Calculated properties

Calculations on C₄H₄BrN₂NaO₃ (space group C2/c, #15) with r2SCAN+rVV10 yield an isochoric molar heat capacity at 50 K of 50 J/(mol K), an isochoric molar heat capacity at 100 K of 93 J/(mol K), an isochoric molar heat capacity at 200 K of 142 J/(mol K), an isochoric molar heat capacity at 298 K of 180 J/(mol K), an isochoric molar heat capacity at 600 K of 260 J/(mol K) and an isochoric molar heat capacity at 1000 K of 310 J/(mol K). Calculations on intermetallic Ag₃Zn₁₂Ga (space group P4/mmm, #123) with r2SCAN yield an energy above the convex hull of 60 meV per atom, a cohesive energy per atom of 1.79 eV atom⁻¹, a density of states at the Fermi level of 0.30 per eV per atom, a bare Sommerfeld coefficient of 11.5 mJ/(mol K²) and a mass density of 8.19 g/cc. With r2SCAN, we obtain for intermetallic Rh₂PtIn (space group I4/mmm, #139) an energy above the convex hull of 71 meV per atom, a cohesive energy per atom of 5.00 eV atom⁻¹, a density of states at the Fermi level of 0.96 per eV per atom, a bare Sommerfeld coefficient of 9.08 mJ/(mol K²), a mass density of 13.81 g/cc and an E_form (SOC) of -0.258 eV atom⁻¹. Calculations on Ra₅SnI₅ (radium tin iodide) (space group C2/m, #12) with r2SCAN+rVV10 yield an energy above the convex hull of 49 meV per atom, a cohesive energy per atom of 3.27 eV atom⁻¹, a density of states at the Fermi level of 0.36 per eV per atom, a bare Sommerfeld coefficient of 9.5 mJ/(mol K²), a mass density of 5.54 g/cc and an E_form (SOC) of -1.523 eV atom⁻¹. Calculations on FeSn2 (space group I4/mcm) with r2SCAN yield a vibrational entropy at 50 K of 12.9 J/(mol K), a vibrational entropy at 100 K of 42.0 J/(mol K), a vibrational entropy at 200 K of 85.8 J/(mol K), a vibrational entropy at 298 K of 114.3 J/(mol K), a vibrational entropy at 600 K of 165.3 J/(mol K) and a vibrational entropy at 1000 K of 203.4 J/(mol K). With r2SCAN, we obtain for Ti₃CNS (space group P3̄m1, #164) an energy above the convex hull of 83 meV per atom, a cohesive energy per atom of 6.42 eV atom⁻¹, a density of states at the Fermi level of 0.42 per eV per atom, a bare Sommerfeld coefficient of 5.94 mJ/(mol K²) and a mass density of 4.89 g/cc. Calculations on intermetallic Ca₅Ga₃ (space group I4/mcm, #140) with r2SCAN yield an isochoric molar heat capacity at 50 K of 80.8 J/(mol K), an isochoric molar heat capacity at 100 K of 151.2 J/(mol K), an isochoric molar heat capacity at 200 K of 184.8 J/(mol K), an isochoric molar heat capacity at 298 K of 192.8 J/(mol K), an isochoric molar heat capacity at 600 K of 197.6 J/(mol K) and an isochoric molar heat capacity at 1000 K of 199.2 J/(mol K). Calculations on IrMoO₅ (iridium molybdenum oxide) (space group Amm2, #38) (external pressure of 2 GPa) with PBEsol+DMFT yield a Sommerfeld coefficient γ of 4.480 mJ/(mol K²). Calculations on Sr₂YZrAs₄ (strontium yttrium zirconium arsenide) (space group P2/m, #10) with r2SCAN+rVV10 yield an energy above the convex hull of 62 meV per atom, a cohesive energy per atom of 4.72 eV atom⁻¹, a density of states at the Fermi level of 0.35 per eV per atom, a bare Sommerfeld coefficient of 6.64 mJ/(mol K²) and a mass density of 5.21 g/cc. With r2SCAN, we obtain for Ag₂AuGeS₄ (space group I4̄2m, #121) an energy above the convex hull of 94 meV per atom, a cohesive energy per atom of 3.27 eV atom⁻¹, a density of states at the Fermi level of 0.80 per eV per atom, a bare Sommerfeld coefficient of 15.04 mJ/(mol K²), a mass density of 5.74 g/cc and an E_form (SOC) of -0.164 eV atom⁻¹. With r2SCAN, we obtain for CaHfSi₂O₇ (space group C2, #5) an isochoric molar heat capacity at 50 K of 25 J/(mol K), an isochoric molar heat capacity at 100 K of 72 J/(mol K), an isochoric molar heat capacity at 200 K of 142 J/(mol K), an isochoric molar heat capacity at 298 K of 185 J/(mol K), an isochoric molar heat capacity at 600 K of 241 J/(mol K) and an isochoric molar heat capacity at 1000 K of 261 J/(mol K). With r2SCAN, we obtain for Ba2In2Sn2As (space group C2/m) an energy above the convex hull of 116 meV per atom, a cohesive energy per atom of 3.24 eV atom⁻¹, a density of states at the Fermi level of 0.22 per eV per atom, a bare Sommerfeld coefficient of 3.57 mJ/(mol K²), a mass density of 5.88 g/cc and an E_form (SOC) of -0.636 eV atom⁻¹. With r2SCAN, we obtain for intermetallic SrScIn₂ (space group Pmma, #51) an energy above the convex hull of 45 meV per atom, a cohesive energy per atom of 3.17 eV atom⁻¹, a density of states at the Fermi level of 0.56 per eV per atom, a bare Sommerfeld coefficient of 5.24 mJ/(mol K²) and a mass density of 5.54 g/cc. With r2SCAN+rVV10, we obtain for β-AuSe (space group C2/m, #12) an energy above the convex hull of 0.0 meV per atom, a cohesive energy per atom of 3.35 eV atom⁻¹, a density of states at the Fermi level of 0.04 per eV per atom, a bare Sommerfeld coefficient of 0.20 mJ/(mol K²), a mass density of 9.78 g/cc and an E_form (SOC) of -0.081 eV atom⁻¹. When it is measured, the formation enthalpy is -9.008 kJ/mol. With PBEsol+DMFT, we obtain for V2MoAl (space group P42/mmc) a Sommerfeld coefficient γ of 19.376 mJ/(mol K²). With r2SCAN, we obtain for Sr2PdAlO6 (space group R-3m) an energy above the convex hull of 73 meV per atom, a cohesive energy per atom of 5.06 eV atom⁻¹, a density of states at the Fermi level of 0.21 per eV per atom, a bare Sommerfeld coefficient of 4.9 mJ/(mol K²) and a mass density of 5.54 g/cc. With r2SCAN, we obtain for intermetallic Mg₂CuAl (space group P4mm, #99) an energy above the convex hull of 107 meV per atom, a cohesive energy per atom of 2.78 eV atom⁻¹, a density of states at the Fermi level of 0.33 per eV per atom, a bare Sommerfeld coefficient of 3.08 mJ/(mol K²) and a mass density of 3.34 g/cc. With PBEsol+DMFT, we obtain for CrC (chromium carbide) (space group Fm3̄m, #225) ((110) in-plane biaxial strain of -0.8%) a Sommerfeld coefficient γ of 9.696 mJ/(mol K²). With r2SCAN, we obtain for intermetallic CaMg₃Rh (space group P2₁/m, #11) an energy above the convex hull of 68 meV per atom, a cohesive energy per atom of 2.79 eV atom⁻¹, a density of states at the Fermi level of 0.44 per eV per atom, a bare Sommerfeld coefficient of 5.15 mJ/(mol K²) and a mass density of 3.15 g/cc. With r2SCAN, we obtain for intermetallic Mg₄Pd₅Pt₄ (space group I4/m, #87) an energy above the convex hull of 43 meV per atom, a cohesive energy per atom of 4.42 eV atom⁻¹, a density of states at the Fermi level of 0.52 per eV per atom, a bare Sommerfeld coefficient of 16.0 mJ/(mol K²), a mass density of 11.75 g/cc and an E_form (SOC) of -0.555 eV atom⁻¹. With r2SCAN, we obtain for intermetallic Zr₃NbBi (space group C2/m, #12) an energy above the convex hull of 95 meV per atom, a cohesive energy per atom of 5.32 eV atom⁻¹, a density of states at the Fermi level of 0.75 per eV per atom, a bare Sommerfeld coefficient of 8.80 mJ/(mol K²), a mass density of 8.36 g/cc and an E_form (SOC) of -0.149 eV atom⁻¹. Calculations on YMg2Al2 (space group I4/mmm) with r2SCAN yield an energy above the convex hull of 131 meV per atom, a cohesive energy per atom of 3.16 eV atom⁻¹, a density of states at the Fermi level of 0.32 per eV per atom, a bare Sommerfeld coefficient of 3.75 mJ/(mol K²) and a mass density of 2.83 g/cc. Calculations on intermetallic Re₂CoSn₃ (space group Cmmm, #65) with PBEsol+DMFT yield a Sommerfeld coefficient γ of 15.138 mJ/(mol K²). Calculations on Cu₃Mn₄O₁₂ (copper manganese oxide) (space group Im3̄, #204) with r2SCAN+U yield an energy above the convex hull of 53 meV per atom, a density of states at the Fermi level of 0.26 per eV per atom, a bare Sommerfeld coefficient of 11.6 mJ/(mol K²) and a mass density of 5.55 g/cc. Calculations on intermetallic Ti₃V₃Au₂ (space group Pmm2, #25) with r2SCAN yield an energy above the convex hull of 6 meV per atom, a cohesive energy per atom of 4.64 eV atom⁻¹, a density of states at the Fermi level of 0.72 per eV per atom, a bare Sommerfeld coefficient of 13.60 mJ/(mol K²), a mass density of 9.22 g/cc and an E_form (SOC) of -0.309 eV atom⁻¹. With r2SCAN+rVV10, we obtain for AgIrCl6 (space group C2) an isochoric molar heat capacity at 50 K of 62.4 J/(mol K), an isochoric molar heat capacity at 100 K of 120.0 J/(mol K), an isochoric molar heat capacity at 200 K of 170.4 J/(mol K), an isochoric molar heat capacity at 298 K of 184.8 J/(mol K), an isochoric molar heat capacity at 600 K of 196.0 J/(mol K) and an isochoric molar heat capacity at 1000 K of 198.4 J/(mol K). Calculations on Hf₄GeC₂Bi (space group P6̄m2, #187) with r2SCAN yield an energy above the convex hull of 90 meV per atom, a cohesive energy per atom of 6.61 eV atom⁻¹, a density of states at the Fermi level of 0.40 per eV per atom, a bare Sommerfeld coefficient of 7.44 mJ/(mol K²), a mass density of 12.46 g/cc and an E_form (SOC) of -0.748 eV atom⁻¹. With r2SCAN, we obtain for intermetallic CaAu₁₁Sn (space group C2/m, #12) an energy above the convex hull of 53 meV per atom, a cohesive energy per atom of 3.48 eV atom⁻¹, a density of states at the Fermi level of 0.27 per eV per atom, a bare Sommerfeld coefficient of 8.2 mJ/(mol K²), a mass density of 15.21 g/cc and an E_form (SOC) of -0.174 eV atom⁻¹. With r2SCAN+rVV10, harmonic, we obtain for Y₂Sn₃Sb (yttrium tin antimonide) (space group I4₁/amd, #141) a highest r2SCAN phonon frequency of 184 cm⁻¹, a phonon entropy at 298 K calculated with r2SCAN of 247.2 J/(mol K), a largest imaginary phonon frequency (r2SCAN, given as negative, 0 if none) of 0 cm⁻¹, a one-dimensional root-mean-square displacement of tin at 0 K from r2SCAN of 0.0389 Å, a Sn phonon band center from r2SCAN of 109 cm⁻¹ and a mean force constant of Sn (r2SCAN) of 93 N/m. Calculations on intermetallic Ti₃Ru (space group Immm, #71) ((001) in-plane biaxial strain of -2%) with PBEsol+DMFT yield a Sommerfeld coefficient γ of 12.904 mJ/(mol K²). Calculations on ZrPtPdMg (space group F-43m) with PBEsol+DMFT yield a Sommerfeld coefficient γ of 6.044 mJ/(mol K²). With r2SCAN, harmonic, we obtain for BaS₂ (barium sulfide) (space group I4/mcm, #140) (element: Ba) an upper edge divided by lower edge of the lowest-frequency gap in the r2SCAN phonon spectrum (set to 1 without a gap) of 2.14, a r2SCAN ZPE of 30.8 meV per atom, a phonon entropy at 298 K calculated with r2SCAN of 109.8 J/(mol K), a Ba phonon band center from r2SCAN of 87 cm⁻¹, a mean force constant of Ba (r2SCAN) of 71 N/m and a one-dimensional root-mean-square displacement of barium at 0 K from r2SCAN of 0.0409 Å.